Computed values

## B$_{2}$Al$_{5}$As$_{4}$Bi$_{3}$ (R3m), under 2 GPa pressure
PET-OMAD-S (machine-learned potential) results
volume: 22.7 Å³ per atom

## SrGaTeO6 (P-31c)
DFT (r2SCAN) results
volume: 13.9 Å³ per atom

## ScGaN$_{2}$ (Pmc2$_{1}$)
DFT (r2SCAN) results
volume: 12.8 Å³ per atom

## Ta$_{4}$GeSi (P4/mcc)
DFT (r2SCAN) results
volume: 16.4 Å³ per atom